Simulation summary

| Formula | Symmetry | Theory | Result |
|---|---|---|---|
| HfTa2TiO8 | Cmmm | SevenNet-l3i5 (machine-learned potential) | volume of the conventional unit cell (24 atoms) 286.8 Å³ |
| AgPSe4 | P-1 | r2SCAN+rVV10 | unit cell volume 340.2 Å³; number of atoms in the cell 12 |
| tantalum monosulfide (TaS) | P6_3/mmc | HSEsol | cell volume 59.25 Å³; number of formula units Z 2 |
| ZrSb | P2_13 | DFT-r2SCAN | unit cell volume 182.6 Å³; number of atoms in the cell 8 |
| In2GaSb3N6 | Cm | PET-MAD-S 1.6 (machine-learned potential) | volume of the unit cell (Z = 2) 431.3 Å³; volume per atom 17.97 Å³ |
| HfSi3C2Ge2 | P3m1 | PET-OMat-S (machine-learned potential) | unit cell volume 137.3 Å³; number of formula units Z 1 |
| CrB-type calcium monosilicide | - | DFT-r2SCAN | unit-cell volume 189.6 Å³; number of formula units Z 4; volume per atom 23.70 Å³ |
| TaRuCoZn | F-43m | DFT-HSE06 | volume of the unit cell 216.8 Å³; number of formula units Z 4 |